PBEsol run on Zn2GeTe4 (I-42m) finished: unit-cell volume = 415.4 Å³, number of atoms in the cell = 14
r²SCANh run on monoclinic Ba2N2(CN2) (P2/c) finished: unit-cell volume (Z = 2) = 272.9 Å³